According to r²SCAN+rVV10, Bi3Se4 (R-3m, no. 166) has a volume of the unit cell (hexagonal axes) of 610.7 Å³ and a number of formula units Z of 3.
At the DFT-PBEsol level, beta-lutetium orthoborate shows a unit cell volume (hexagonal axes, Z = 6) of 336.5 Å³ and a volume per atom of 11.22 Å³.
According to DFT-r2SCAN, Na2HgSiTe4 (I-4, no. 82) has a volume of the conventional unit cell (Z = 2) of 567.8 Å³ and a volume per atom of 35.49 Å³.
At the AM05 level, Sr2VReS6 (Fm-3m, no. 225) shows a unit cell volume of 804.1 Å³ and a number of formula units Z of 4.
At the rigid-ion Morse (force field) level, Sr3Zr2O7 (I4/mmm, no. 139) shows a volume of the unit cell of 365.4 Å³, a number of formula units Z of 2 and a volume per atom of 15.22 Å³.
At the HSE12+SOC level, Y3Au2Al (P4/mmm, no. 123) shows a conventional cell volume of 139.3 Å³, a number of formula units Z of 1 and a volume per atom of 23.22 Å³.
At the Stillinger-Weber (force field) level, Zn5S4Se (Cm, no. 8) shows a unit cell volume of 410.4 Å³ and a number of formula units Z of 2.
According to SevenNet-0 (machine-learned potential), Ca2Ta2O7 (Fd-3m) has a volume of the conventional unit cell of 1169 Å³ and a number of formula units Z of 8.
At the BLYP level, AgInGa4S4Se4 (P-42m, no. 111) shows a unit cell volume of 381.3 Å³ and a number of formula units Z of 1.
At the DFT-r2SCAN level, LaCu2Sn2 (P4/nmm, no. 129) shows a conventional cell volume of 214.8 Å³ and a number of atoms in the cell of 10.
According to DFT-r2SCAN, V6AuGe (Pm-3, no. 200) has a cell volume V of 113.4 Å³, a number of formula units Z of 1 and a volume per atom of 14.17 Å³.
According to r²SCAN+U, ZnMnF5 (C2/c, no. 15) has a unit cell volume of 353.9 Å³ and a number of formula units Z of 4.
At the r²SCAN+rVV10 level, Co3Hf3SbTe3 (R3m, no. 160) shows a volume of the conventional unit cell (hexagonal axes, 30 atoms) of 633.3 Å³.
According to DFT-PBEsol, MoFeCuMg (P4mm) has a unit cell volume of 55.52 Å³ and a number of formula units Z of 1.
According to HISS, ZrMoSi2C4 (P3m1) has a unit-cell volume of 97.91 Å³, a number of formula units Z of 1 and a volume per atom of 12.24 Å³.
According to r²SCAN+rVV10, Nb5Pb2Te2 (Cmmm, no. 65) has a conventional cell volume of 802.8 Å³ and a number of atoms in the cell of 36.
According to MACE-MPA-0 (machine-learned potential), Ti2NbGe2 (P4/mbm, no. 127) has a unit cell volume of 161.5 Å³ and a number of atoms in the cell of 10.
According to DFT-PBEsol, Sc2PdAu (P4/mmm) has a volume of the unit cell of 72.69 Å³, a number of formula units Z of 1 and a volume per atom of 18.17 Å³.
According to DFT-r2SCAN, Cu3Au-type HfPt3 has a unit cell volume (4 atoms) of 64.32 Å³ and a volume per atom of 16.08 Å³.
At the AM05 level, NbW4VC6 (P-6m2, no. 187) shows a cell volume V (Z = 1) of 122.6 Å³ and a volume per atom of 10.22 Å³.
According to HSEsol, CSi9 (R3m) has a unit cell volume (hexagonal axes) of 536.3 Å³ and a number of atoms in the cell of 30.
At the MACE-MPA-0 (machine-learned potential) level, MoPdGe (P-62m) (remark: doubtful: it relaxed to a cell whose proportions differ from the given one's by over 8%) shows a volume of the unit cell (Z = 3) of 134.4 Å³.
According to DFT-r2SCAN, Sc2Rh3In2 (R-3m, no. 166) has a cell volume (hexagonal axes) of 383.2 Å³ and a number of atoms in the cell of 21.
According to DFT-r2SCAN, In2WO3 (R-3, no. 148) has a unit-cell volume (hexagonal axes) of 1902 Å³ and a number of formula units Z of 18.
According to r²SCAN+U, cesium manganese trichloride (CsMnCl3) (P63/mmc, no. 194) has a conventional cell volume (10 atoms) of 291.9 Å³.
According to rVV10, C4H11NO2Se (Pmn21, no. 31) has a cell volume V (38 atoms) of 338.2 Å³ and a volume per atom of 8.900 Å³.
At the DFT (LDA) level, LiO2I (Cmcm, no. 63) (remark: doubtful: it relaxed to a cell whose proportions differ from the given one's by over 8%) shows a volume of the conventional unit cell of 231.7 Å³ and a number of atoms in the cell of 16.
At the DFT-r2SCAN level, SrLaGa8 (C2/m, no. 12) shows a volume of the unit cell of 413.1 Å³, a number of formula units Z of 2 and a volume per atom of 20.65 Å³.
At the MS1 level, Mo6RuNi (Pm-3, no. 200) shows a unit cell volume (8 atoms) of 118.0 Å³.
According to DFT-r2SCAN, ordered Mg0.5Zn0.5O (I-42d, no. 122) has a unit cell volume (16 atoms) of 189.0 Å³.
According to DFT-PBEsol, PbHgSTe (Pmm2) (remark: doubtful: it relaxed to a cell whose proportions differ from the given one's by over 8%) has a conventional cell volume of 276.6 Å³, a number of formula units Z of 2 and a volume per atom of 34.57 Å³.
At the PET-OMAD-S (machine-learned potential) level, SnGe4Pb (I-4m2) shows a unit cell volume of 331.1 Å³ and a number of atoms in the cell of 12.